DFT results

r²SCAN+rVV10 run on La4InTe3 in I4/mmm (remark: metallic, and in good metals electrons carry most of the heat) finished: K/G = 1.94, longitudinal speed of sound = 3.83 km s⁻¹, transverse elastic wave velocity vt = 2.12 km s⁻¹, Debye sound velocity vD = 2.36 km s⁻¹, Debye temperature = 216 K, theoretical minimum κL = 0.43 W/m-K
r²SCAN run on Ta3MoCr8 intermetallic in P3m1 (remark: metallic, and in good metals electrons carry most of the heat) finished: K/G = 3.22, longitudinal speed of sound = 5.86 km s⁻¹, transverse elastic wave velocity vt = 2.75 km s⁻¹, Debye sound velocity vD = 3.09 km s⁻¹, Debye temperature = 387 K, theoretical minimum κL = 1.1 W/m-K
r²SCAN run on CsHSO4 in P21/c finished: K/G = 2.29, longitudinal speed of sound = 2.92 km s⁻¹, transverse elastic wave velocity vt = 1.53 km s⁻¹, Debye sound velocity vD = 1.71 km s⁻¹, Debye temperature = 201 K, theoretical minimum κL = 0.52 W/m-K
r²SCAN run on SrPt2Au4 in I4/mmm (remark: metallic, and in good metals electrons carry most of the heat) finished: K/G = 3.79, longitudinal speed of sound = 3.43 km s⁻¹, transverse elastic wave velocity vt = 1.52 km s⁻¹, Debye sound velocity vD = 1.71 km s⁻¹, Debye temperature = 191 K, theoretical minimum κL = 0.50 W/m-K
r²SCAN+U run on perovskite MnVO3 in Pnma finished: K/G = 2.03, longitudinal speed of sound = 8.00 km s⁻¹, transverse elastic wave velocity vt = 4.36 km s⁻¹, Debye sound velocity vD = 4.86 km s⁻¹, Debye temperature = 672 K, theoretical minimum κL = 2.0 W/m-K
r²SCAN+U run on cubic CoKF3 finished: K/G = 2.08, longitudinal speed of sound = 5.93 km s⁻¹, transverse elastic wave velocity vt = 3.21 km s⁻¹, Debye sound velocity vD = 3.58 km s⁻¹, Debye temperature = 449 K, theoretical minimum κL = 1.2 W/m-K; vs observed: longitudinal speed of sound 5.786 km/s (perovskite, 298 K, Hill average of measured single-crystal constants, ultrasonic pulse), transverse speed of sound 3.108 km/s (perovskite, 298 K, Hill average of measured single-crystal constants, ultrasonic pulse), Debye temperature 438.4 K (cubic perovskite, 298 K, from elastic constants, from Hill-average sound velocities, ultrasonic pulse)
r²SCAN run on Zr3AgGa3 intermetallic in C2/m (remark: metallic, and in good metals electrons carry most of the heat) finished: K/G = 1.82, longitudinal speed of sound = 5.36 km s⁻¹, transverse elastic wave velocity vt = 3.02 km s⁻¹, Debye sound velocity vD = 3.36 km s⁻¹, Debye temperature = 375 K, theoretical minimum κL = 0.89 W/m-K
r²SCAN+rVV10 run on C13H10N2O4 in P-1 finished: K/G = 2.33, longitudinal speed of sound = 3.59 km s⁻¹, transverse elastic wave velocity vt = 1.87 km s⁻¹, Debye sound velocity vD = 2.10 km s⁻¹, Debye temperature = 296 K, theoretical minimum κL = 0.92 W/m-K
r²SCAN run on ZrRu3Ga2 intermetallic in P-3m1 (remark: metallic, and in good metals electrons carry most of the heat) finished: K/G = 2.26, longitudinal speed of sound = 5.80 km s⁻¹, transverse elastic wave velocity vt = 3.06 km s⁻¹, Debye sound velocity vD = 3.42 km s⁻¹, Debye temperature = 416 K, theoretical minimum κL = 1.1 W/m-K
r²SCAN run on Ca3Be2TiSi2As6O20 in P-3c1 finished: K/G = 1.68, longitudinal speed of sound = 5.69 km s⁻¹, transverse elastic wave velocity vt = 3.28 km s⁻¹, Debye sound velocity vD = 3.64 km s⁻¹, Debye temperature = 455 K, theoretical minimum κL = 1.2 W/m-K
r²SCAN run on SrMg2Al2N4 in Cm finished: K/G = 1.53, longitudinal speed of sound = 8.37 km s⁻¹, transverse elastic wave velocity vt = 4.94 km s⁻¹, Debye sound velocity vD = 5.47 km s⁻¹, Debye temperature = 706 K, theoretical minimum κL = 1.9 W/m-K
r²SCAN run on Mg2Ir3PtGe4 in P-4m2 (remark: metallic, and in good metals electrons carry most of the heat) finished: K/G = 4.40, longitudinal speed of sound = 4.32 km s⁻¹, transverse elastic wave velocity vt = 1.80 km s⁻¹, Debye sound velocity vD = 2.04 km s⁻¹, Debye temperature = 236 K, theoretical minimum κL = 0.67 W/m-K
r²SCAN run on DyPdSn in Pnma (remark: metallic, and in good metals electrons carry most of the heat) finished: K/G = 2.49, longitudinal speed of sound = 4.00 km s⁻¹, transverse elastic wave velocity vt = 2.05 km s⁻¹, Debye sound velocity vD = 2.29 km s⁻¹, Debye temperature = 244 K, theoretical minimum κL = 0.58 W/m-K
r²SCAN run on Sr7Zr(BO3)6 in R-3 finished: K/G = 1.15, longitudinal speed of sound = 4.80 km s⁻¹, transverse elastic wave velocity vt = 3.05 km s⁻¹, Debye sound velocity vD = 3.35 km s⁻¹, Debye temperature = 421 K, theoretical minimum κL = 1.1 W/m-K
r²SCAN run on Ag2SiS3 in Cc finished: K/G = 4.16, longitudinal speed of sound = 4.14 km s⁻¹, transverse elastic wave velocity vt = 1.77 km s⁻¹, Debye sound velocity vD = 2.00 km s⁻¹, Debye temperature = 215 K, theoretical minimum κL = 0.56 W/m-K
r²SCAN run on rhombohedral YOF finished: K/G = 2.11, longitudinal speed of sound = 6.76 km s⁻¹, transverse elastic wave velocity vt = 3.65 km s⁻¹, Debye sound velocity vD = 4.07 km s⁻¹, Debye temperature = 514 K, theoretical minimum κL = 1.4 W/m-K
r²SCAN run on Y4Ru2Pd intermetallic in R-3m (remark: metallic, and in good metals electrons carry most of the heat) finished: K/G = 2.98, longitudinal speed of sound = 4.32 km s⁻¹, transverse elastic wave velocity vt = 2.08 km s⁻¹, Debye sound velocity vD = 2.34 km s⁻¹, Debye temperature = 246 K, theoretical minimum κL = 0.59 W/m-K
r²SCAN run on MgAg6Ge (magnesium silver germanide) in P4/mmm (remark: metallic, and in good metals electrons carry most of the heat) finished: K/G = 4.60, longitudinal speed of sound = 3.64 km s⁻¹, transverse elastic wave velocity vt = 1.49 km s⁻¹, Debye sound velocity vD = 1.69 km s⁻¹, Debye temperature = 194 K, theoretical minimum κL = 0.55 W/m-K
r²SCAN run on La2YMg intermetallic in I4/mmm (remark: metallic, and in good metals electrons carry most of the heat) finished: K/G = 1.43, longitudinal speed of sound = 3.52 km s⁻¹, transverse elastic wave velocity vt = 2.12 km s⁻¹, Debye sound velocity vD = 2.34 km s⁻¹, Debye temperature = 216 K, theoretical minimum κL = 0.41 W/m-K
r²SCAN run on Y2IrPdIn4 intermetallic in Amm2 (remark: metallic, and in good metals electrons carry most of the heat) finished: K/G = 2.62, longitudinal speed of sound = 4.06 km s⁻¹, transverse elastic wave velocity vt = 2.04 km s⁻¹, Debye sound velocity vD = 2.29 km s⁻¹, Debye temperature = 244 K, theoretical minimum κL = 0.58 W/m-K
r²SCAN run on Y2RuAuC (yttrium ruthenium gold carbide) in P4/mmm (remark: metallic, and in good metals electrons carry most of the heat) finished: K/G = 2.11, longitudinal speed of sound = 4.92 km s⁻¹, transverse elastic wave velocity vt = 2.65 km s⁻¹, Debye sound velocity vD = 2.96 km s⁻¹, Debye temperature = 329 K, theoretical minimum κL = 0.80 W/m-K
r²SCAN run on Ca2Ni3Ga intermetallic in P63/mmc (remark: metallic, and in good metals electrons carry most of the heat) finished: K/G = 2.35, longitudinal speed of sound = 5.00 km s⁻¹, transverse elastic wave velocity vt = 2.60 km s⁻¹, Debye sound velocity vD = 2.91 km s⁻¹, Debye temperature = 344 K, theoretical minimum κL = 0.89 W/m-K
r²SCAN+U run on SnNiTeO6 in P-31c finished: K/G = 1.86, longitudinal speed of sound = 7.09 km s⁻¹, transverse elastic wave velocity vt = 3.97 km s⁻¹, Debye sound velocity vD = 4.41 km s⁻¹, Debye temperature = 591 K, theoretical minimum κL = 1.7 W/m-K
r²SCAN run on Mg5Rh4Pt intermetallic in P4/mmm (remark: metallic, and in good metals electrons carry most of the heat) finished: K/G = 1.99, longitudinal speed of sound = 5.17 km s⁻¹, transverse elastic wave velocity vt = 2.83 km s⁻¹, Debye sound velocity vD = 3.16 km s⁻¹, Debye temperature = 383 K, theoretical minimum κL = 1.0 W/m-K
r²SCAN run on TiPtZnAl intermetallic in F-43m (remark: metallic, and in good metals electrons carry most of the heat) finished: K/G = 3.99, longitudinal speed of sound = 4.83 km s⁻¹, transverse elastic wave velocity vt = 2.09 km s⁻¹, Debye sound velocity vD = 2.37 km s⁻¹, Debye temperature = 286 K, theoretical minimum κL = 0.83 W/m-K
r²SCAN run on Sc2Pd3In intermetallic in P-3m1 (remark: metallic, and in good metals electrons carry most of the heat) finished: K/G = 3.20, longitudinal speed of sound = 4.68 km s⁻¹, transverse elastic wave velocity vt = 2.20 km s⁻¹, Debye sound velocity vD = 2.47 km s⁻¹, Debye temperature = 283 K, theoretical minimum κL = 0.75 W/m-K
r²SCAN run on Na2NpHfN4 (sodium neptunium hafnium nitride) in P2/m finished: K/G = 1.81, longitudinal speed of sound = 4.99 km s⁻¹, transverse elastic wave velocity vt = 2.82 km s⁻¹, Debye sound velocity vD = 3.14 km s⁻¹, Debye temperature = 392 K, theoretical minimum κL = 1.0 W/m-K
r²SCAN+rVV10 run on La5PTe4 in I4/mmm (remark: metallic, and in good metals electrons carry most of the heat) finished: K/G = 2.05, longitudinal speed of sound = 4.03 km s⁻¹, transverse elastic wave velocity vt = 2.19 km s⁻¹, Debye sound velocity vD = 2.44 km s⁻¹, Debye temperature = 228 K, theoretical minimum κL = 0.46 W/m-K
r²SCAN run on Hf2IrAl8 in P4/mmm (remark: metallic, and in good metals electrons carry most of the heat) finished: K/G = 1.64, longitudinal speed of sound = 5.69 km s⁻¹, transverse elastic wave velocity vt = 3.30 km s⁻¹, Debye sound velocity vD = 3.66 km s⁻¹, Debye temperature = 425 K, theoretical minimum κL = 1.0 W/m-K
r²SCAN+U run on Ca6MoO8 (calcium molybdenum oxide) in I4/mmm finished: K/G = 1.54, longitudinal speed of sound = 7.56 km s⁻¹, transverse elastic wave velocity vt = 4.46 km s⁻¹, Debye sound velocity vD = 4.94 km s⁻¹, Debye temperature = 608 K, theoretical minimum κL = 1.6 W/m-K
r²SCAN+U run on Li5CrCl8 (lithium chromium chloride) in Cmmm finished: K/G = 1.56, longitudinal speed of sound = 4.55 km s⁻¹, transverse elastic wave velocity vt = 2.67 km s⁻¹, Debye sound velocity vD = 2.96 km s⁻¹, Debye temperature = 330 K, theoretical minimum κL = 0.77 W/m-K
r²SCAN+U run on MnGa2WO8 (manganese gallium tungsten oxide) in Cmmm finished: K/G = 1.91, longitudinal speed of sound = 7.16 km s⁻¹, transverse elastic wave velocity vt = 3.98 km s⁻¹, Debye sound velocity vD = 4.43 km s⁻¹, Debye temperature = 608 K, theoretical minimum κL = 1.8 W/m-K